Calculations on Sc2InS4 in C2/m with a learned potential, quasi-harmonic to first order, on a structure that the potential relaxed and DFT didn't yield an average linear thermal expansion coefficient at 300 K (machine-learning potential) of 5.6 ppm/°C, a MLIP-predicted mean CLTE, 300 K to 1000 K of 6.2 ppm/°C, a Grüneisen γ (300 K, ML potential) of 0.36 and a constant-volume temperature derivative of pressure at 300 K from a machine-learned force field of 0.60 MPa/K.